1. W3ZrS7Te in P3m1: rev-vdW-DF2 conventional cell volume 237.3 Å³, number of atoms in the cell 12, volume per atom 19.78 Å³
2. CuAuGa2Te4 in I-4: r²SCAN+rVV10 cell volume (16 atoms) 450.9 Å³
3. Hf2W3N5 in R-3m: PBEsol unit cell volume (hexagonal axes, Z = 3) 316.3 Å³
4. Co2RhPt in P4/mmm: r2SCAN unit cell volume 52.20 Å³, number of atoms in the cell 4, volume per atom 13.05 Å³
5. LiRaPO4 in P31c: r2SCAN unit cell volume 206.4 Å³, number of formula units Z 2
6. Zn2SnO2 in P2/m: r²SCAN+rVV10 unit cell volume 301.0 Å³, number of formula units Z 4
7. Ta4Re5 in I4/mmm: PBE conventional cell volume 293.0 Å³, number of atoms in the cell 18, volume per atom 16.28 Å³
8. CsFeSb in P4/nmm: PBEsol unit cell volume 218.9 Å³, number of formula units Z 2, volume per atom 36.49 Å³
9. CoBe8Ga in R3m: PBEsol volume of the unit cell (hexagonal axes) 520.2 Å³, number of formula units Z 6
10. Ra4GeSiS8 in Pmc2_1: r²SCAN+rVV10 cell volume V 777.3 Å³, number of atoms in the cell 28
11. Ti2Pt2GeSi in P-4m2: r2SCAN volume of the unit cell 103.2 Å³, number of formula units Z 1, volume per atom 17.20 Å³
12. W2Se3Te in Pmc21: PBE+D3(BJ) unit cell volume 252.5 Å³, number of formula units Z 2, volume per atom 21.04 Å³
13. Cd3ZnSSe3 in Amm2: PET-OMat-S+D3(BJ) (machine-learned potential) unit-cell volume 419.2 Å³, number of formula units Z 2
14. InGaNAs in Pmc2_1: PET-OMat-S (machine-learned potential) unit-cell volume 155.1 Å³, number of atoms in the cell 8
15. BaIn2BiSb in P2/m: r²SCAN+rVV10 unit-cell volume (10 atoms) 360.2 Å³, volume per atom 36.02 Å³
16. LiAcPb2Se4 in I4/mmm: SevenNet-l3i5 (machine-learned potential) cell volume V (Z = 2) 467.1 Å³, volume per atom 29.19 Å³
17. CuGaBr4 in C2/m: PBE+D3(BJ) unit cell volume (Z = 2) 298.2 Å³
18. In2PbP2 in Cmcm: PBEsol unit cell volume (Z = 4) 487.0 Å³
19. AuNiPdSn in P3m1: SevenNet-0 (machine-learned potential) unit cell volume 75.38 Å³, number of atoms in the cell 4
20. Sn3Te2Se in P-3m1: r²SCAN+rVV10 unit cell volume 179.4 Å³, number of atoms in the cell 6
21. PtRu8 in I4/mmm: r2SCAN conventional cell volume (Z = 2) 247.0 Å³, volume per atom 13.72 Å³
22. In2AlSbAs2 in P3m1: PBE cell volume V 177.8 Å³, number of atoms in the cell 6
23. MgSc2O4 in Cmce: PBEsol volume of the unit cell (Z = 4) 319.4 Å³, volume per atom 11.41 Å³
24. HgFe2S2 in I4/mmm: r²SCAN+rVV10 unit cell volume (Z = 2) 215.3 Å³
25. Nb3Pd4C3 in P4/nmm: r2SCAN conventional cell volume (Z = 2) 259.6 Å³
26. LiRh2Al in Fm-3m: r2SCAN cell volume 202.2 Å³, number of atoms in the cell 16
27. LaCdSi in Cmcm: MACE-MPA-0 (machine-learned potential) cell volume V 302.2 Å³, number of atoms in the cell 12, volume per atom 25.18 Å³
28. TaMoReSe6 in Cm: HSE06+D3 conventional cell volume 370.3 Å³, number of atoms in the cell 18, volume per atom 20.57 Å³
29. Tl2Sc6N3S2 in P-3m1: r2SCAN unit cell volume 209.2 Å³, number of atoms in the cell 13
30. YBiO3 in R3c: r2SCAN unit cell volume (hexagonal axes) 477.0 Å³, number of formula units Z 6
31. Cu5Au4Al in P-1: r2SCAN volume of the unit cell 142.3 Å³, number of atoms in the cell 10
32. A15 vanadium-gallium in Pm-3n: PET-OMAD-S (machine-learned potential) cell volume V 105.2 Å³, number of formula units Z 2